{"formula": "InN4Sc2Y", "sg": "P2/m", "xc": "DFT-PBEsol", "cell volume V [Å³]": 98.58, "number of formula units Z": 1}
{"formula": "Al3CuTi2", "sg": "P-6m2", "xc": "DFT (r2SCAN)", "unit cell volume (6 atoms) [Å³]": 91.14, "volume per atom [Å³]": 15.19}
{"formula": "Cs6OBr4", "sg": "R-3c", "xc": "SevenNet-0 (machine-learned potential)", "cell volume V (hexagonal axes, Z = 6) [Å³]": 3011}
{"formula": "Pr3Ga3Ge2O10S3", "sg": "P-62c", "xc": "hybrid DFT (HSE06)", "cell volume (42 atoms) [Å³]": 656.9, "volume per atom [Å³]": 15.64}
{"formula": "BaGe2Mg6", "sg": "P4/mmm", "xc": "DFT (r2SCAN)", "volume of the unit cell [Å³]": 215.5, "number of atoms in the cell": 9}
{"formula": "CaRu4Sb12", "sg": "Im-3", "xc": "DFT (r2SCAN)", "unit cell volume [Å³]": 814.3, "number of formula units Z": 2}
{"formula": "La2AlNiO6", "sg": "P4/mmm", "xc": "SevenNet-0 (machine-learned potential)", "unit cell volume (10 atoms) [Å³]": 113.8}
{"formula": "pyrite-type SnO2", "sg": "Pa-3", "xc": "SCAN", "unit cell volume [Å³]": 132.9, "number of formula units Z": 4, "volume per atom [Å³]": 11.08}
{"formula": "GeMoSi7W3", "sg": "Cm", "xc": "DFT-PBEsol", "unit cell volume [Å³]": 325.1, "number of formula units Z": 2}
{"formula": "N3Y2Zr", "sg": "P-3m1", "xc": "HSE12s", "volume of the unit cell (6 atoms) [Å³]": 80.31, "volume per atom [Å³]": 13.39}
{"formula": "Ag2Cl2HgS", "sg": "Cmc21", "xc": "r2SCAN+rVV10", "conventional cell volume (Z = 4) [Å³]": 561.8}
{"formula": "AsCaSY", "sg": "R3m", "xc": "DFT (LDA)", "volume of the unit cell (hexagonal axes) [Å³]": 272.4, "number of atoms in the cell": 12}
{"formula": "CaTlN", "sg": "P4/nmm", "xc": "DFT (LDA)", "unit-cell volume (6 atoms) [Å³]": 108.0, "volume per atom [Å³]": 18.00}
{"formula": "Bi12LuO48Sc11", "sg": "C2", "xc": "r2SCANh", "conventional cell volume (144 atoms) [Å³]": 1807}
{"formula": "LiNaS2", "sg": "P63/mmc", "xc": "DFT (LDA)", "unit cell volume [Å³]": 142.8, "number of atoms in the cell": 8}
{"formula": "As4Nb3P4Ta", "sg": "Cm", "xc": "PET-MAD-S 1.6 (machine-learned potential)", "cell volume [Å³]": 412.2, "number of formula units Z": 2, "volume per atom [Å³]": 17.17}
{"formula": "AlGaInP3", "sg": "P3m1", "xc": "DFT-PBEsol", "unit cell volume [Å³]": 131.5, "number of formula units Z": 1}
{"formula": "Ge2SSe2Te", "sg": "P3m1", "xc": "rVV10", "cell volume V (6 atoms) [Å³]": 147.4, "volume per atom [Å³]": 24.56}
{"formula": "CaIn2Se4", "sg": "Fd-3m", "xc": "hybrid DFT (HSE06)", "cell volume [Å³]": 1596, "number of atoms in the cell": 56}
{"formula": "BCu11Hg6Sn5Te24Zn", "sg": "P1", "xc": "HSEsol", "unit cell volume (Z = 1) [Å³]": 1378, "volume per atom [Å³]": 28.70}
{"formula": "GeRu", "sg": "Pm-3m", "xc": "DFT (LDA)", "conventional cell volume (Z = 1) [Å³]": 26.41, "volume per atom [Å³]": 13.21}
{"formula": "C18H16N2PtS2", "sg": "Cc", "xc": "r2SCAN+rVV10", "volume of the unit cell (156 atoms) [Å³]": 1576, "volume per atom [Å³]": 10.10}
{"formula": "cubic H2Ti", "xc": "DFT (r2SCAN)", "volume of the conventional unit cell [Å³]": 85.73, "number of formula units Z": 4, "volume per atom [Å³]": 7.144}
{"formula": "Zr6Pt2C", "sg": "P21/c", "xc": "DFT (r2SCAN)", "unit cell volume [Å³]": 360.2, "number of formula units Z": 2}
{"formula": "Mo", "sg": "Im-3m", "xc": "DFT (r2SCAN)", "volume of the conventional unit cell [Å³]": 31.37, "number of atoms in the cell": 2}
{"formula": "AuBi2CuFe2", "sg": "P-4m2", "xc": "DFT-PBE", "unit-cell volume (Z = 1) [Å³]": 112.4}
{"formula": "C15 HoPt2", "xc": "revTPSS", "unit-cell volume (Z = 8) [Å³]": 435.1}
{"formula": "VSn4", "sg": "I-42m", "xc": "DFT-PBEsol", "unit cell volume [Å³]": 235.8, "number of atoms in the cell": 10}
{"formula": "HfLaMnO5", "sg": "P1", "xc": "r2SCAN+U", "conventional cell volume (32 atoms) [Å³]": 422.4}
{"formula": "Au4Si", "sg": "I-42m", "xc": "PET-MAD-S 1.6 (machine-learned potential)", "cell volume (Z = 2) [Å³]": 182.3}
{"formula": "Ag2LiPSe4", "sg": "I-42m", "xc": "hybrid DFT (HSE06)", "volume of the conventional unit cell [Å³]": 400.5, "number of atoms in the cell": 16}
{"formula": "AlAsGaN", "sg": "Pc", "xc": "PET-MAD-S 1.6 (machine-learned potential)", "unit cell volume (16 atoms) [Å³]": 278.5, "volume per atom [Å³]": 17.41}